{"compound": "AlHfIrMg", "space_group": "F-43m, #216", "method": "PET-OMat-S (machine-learned potential)", "VRH shear modulus G [GPa]": 62.86, "isotropic Young's modulus in the Voigt–Reuss–Hill (VRH) scheme [GPa]": 165.1, "elastic stiffness c11 [GPa]": 189.6, "elastic stiffness c12 [GPa]": 126.6, "elastic stiffness c44 [GPa]": 99.54, "ν_H": 0.314}
{"compound": "GaN3SiZn", "space_group": "Cc, #9", "method": "MACE-MPA-0 (machine-learned potential)", "VRH shear modulus G [GPa]": 106.4, "isotropic Young's modulus in the Voigt–Reuss–Hill (VRH) scheme [GPa]": 265.9, "ν_H": 0.249, "polycrystalline P-wave velocity [km/s]": 7.848, "transverse elastic wave velocity in the polycrystal [km/s]": 4.534, "Debye temperature from elastic constants [K]": 674.4}
{"compound": "Au5In", "space_group": "R32", "method": "PET-MAD-S 1.6 (machine-learned potential)", "VRH shear modulus G [GPa]": 18.66, "isotropic Young's modulus in the Voigt–Reuss–Hill (VRH) scheme [GPa]": 52.84, "elastic stiffness c11 [GPa]": 130.3, "elastic stiffness c12 [GPa]": 96.66, "elastic stiffness c13 [GPa]": 89.29, "elastic stiffness c33 [GPa]": 129.1}
{"compound": "C2CrHfN2Ti2", "space_group": "Cm, #8", "system": "2/2 superlattice", "method": "MACE-MPA-0 (machine-learned potential)", "VRH shear modulus G [GPa]": 146.4, "isotropic Young's modulus in the Voigt–Reuss–Hill (VRH) scheme [GPa]": 363.7, "highest Gamma-point phonon wavenumber of the calculated cell [cm⁻¹]": 637.5, "ν_H": 0.242, "polycrystalline P-wave velocity [km/s]": 7.411, "transverse elastic wave velocity in the polycrystal [km/s]": 4.325}
{"compound": "AgGaMn2Te4", "space_group": "I-42m, #121", "method": "SevenNet-l3i5 (machine-learned potential)", "VRH shear modulus G [GPa]": 13.41, "isotropic Young's modulus in the Voigt–Reuss–Hill (VRH) scheme [GPa]": 36.26, "ν_H": 0.352, "polycrystalline P-wave velocity [km/s]": 3.367, "transverse elastic wave velocity in the polycrystal [km/s]": 1.610, "Debye temperature from elastic constants [K]": 169.8}
{"compound": "Ag3FrK2Sb2", "space_group": "R-3m, #166", "method": "PET-MAD-S 1.6 (machine-learned potential)", "VRH shear modulus G [GPa]": 10.38, "isotropic Young's modulus in the Voigt–Reuss–Hill (VRH) scheme [GPa]": 26.58, "elastic stiffness c11 [GPa]": 31.92, "elastic stiffness c12 [GPa]": 13.71, "elastic stiffness c13 [GPa]": 14.62, "elastic stiffness c33 [GPa]": 31.79}
{"compound": "O7Sc2SiSn", "space_group": "Cm, #8", "method": "MACE-MPA-0 (machine-learned potential)", "VRH shear modulus G [GPa]": 45.60, "isotropic Young's modulus in the Voigt–Reuss–Hill (VRH) scheme [GPa]": 121.1, "ν_H": 0.328, "polycrystalline P-wave velocity [km/s]": 6.709, "transverse elastic wave velocity in the polycrystal [km/s]": 3.394, "Debye temperature from elastic constants [K]": 478.1}
{"compound": "IrAl2", "space_group": "P-62m", "method": "MACE-MPA-0 (machine-learned potential)", "VRH shear modulus G [GPa]": 81.93, "isotropic Young's modulus in the Voigt–Reuss–Hill (VRH) scheme [GPa]": 213.9, "elastic stiffness c11 [GPa]": 334.3, "elastic stiffness c12 [GPa]": 170.9, "elastic stiffness c13 [GPa]": 97.98, "elastic stiffness c33 [GPa]": 274.5}